CoCuO2 delafossite | DFT-PBEsol | entropy (298.15 K) 68.28 J/(mol K)
NbCu7 in Fm-3m, +1.6% biaxial strain in the (001) plane | PBEsol+DMFT | electronic heat capacity coefficient 38.728 mJ/(mol K²)